compound & space group & system & theory & isomeric shift of iridium referred to Ir metal [mm/s] \\
\hline
Ir1 Pt1 Sn2 & Pmma, #51 & 193Ir Mössbauer spectroscopy & DFT-r2SCAN & -0.24 \\
Ba3 Ir2 O9 Y1 & P-3m1, #164 & 193Ir Mössbauer spectroscopy & DFT-r2SCAN & -0.75 \\
LaMgIr2Ga2 & P-3m1 & 193Ir Mössbauer spectrum & DFT-r2SCAN & 1.13 \\